Calculated properties

| Formula | Symmetry | Theory | Result |
|---|---|---|---|
| Hf6CoNi3Si6 | Cm | SevenNet-l3i5 (machine-learned potential) | cell volume 488.9 Å³; number of atoms in the cell 32; volume per atom 15.28 Å³ |
| C40 CrSi2 | P6222 | SevenNet-l3i5 (machine-learned potential) | volume of the conventional unit cell 107.0 Å³; number of formula units Z 3 |